When the interface between ScNi2Ga and zinc oxide (000-1) is calculated with r2SCAN meta-GGA, the interface energy is -2.66 J/m².
When the interface between tin and aluminum arsenide (110) is calculated with r2SCAN meta-GGA, the interface energy is 0.66 J/m².
When the interface between tungsten and gallium antimonide (110) is calculated with r2SCAN meta-GGA, the interface energy is 1.66 J/m².
When the interface between Zr5Si3 and silicon(110), with B segregation is calculated with r2SCAN meta-GGA, the interface energy is 0.75 J/m².
When the interface between LaGa2 and aluminum phosphide (110) is calculated with r2SCAN meta-GGA, the interface energy is 0.51 J/m².
We ran r2SCAN meta-GGA on the interphase boundary between Ag and Ta and found that its interface energy is 0.917 J/m² and its work of separation is 2.56 J/m².
We ran r2SCAN meta-GGA on PdTe on BP(001) and found that its interface energy is 0.72 J/m².
We ran r2SCAN meta-GGA on the interface between zirconium disilicide and Ga2AsSb(110) and found that its interface energy is 0.69 J/m².
When the interface between Hf5Sn3 and CdZnTe2(001) is calculated with r2SCAN meta-GGA, the interface energy is 0.35 J/m².
We ran r2SCAN meta-GGA on the interface between PdBi2 and 3C-SiC(001) and found that its interface energy is 1.33 J/m².
When the interface between gold and InGaP2(001) is calculated with r2SCAN meta-GGA, the interface energy is 0.38 J/m².
We ran r2SCAN meta-GGA on the interface between purple plague and β-Ga2O3(100) and found that its interface energy is -2.48 J/m².
When the interface between nickel disilicide and cadmium sulfide (0001) is calculated with r2SCAN meta-GGA, the interface energy is 0.890 J/m².
We ran r2SCAN meta-GGA on the interface between VPd2 and β-Ga2O3(001) and found that its interface energy is 1.22 J/m².
When the interface between TaPt3 and AlGaAs2(110) is calculated with r2SCAN meta-GGA, the interface energy is 0.93 J/m².
When the interface between Pd3P and 6H-SiC(000-1) is calculated with r2SCAN meta-GGA, the interface energy is 1.09 J/m².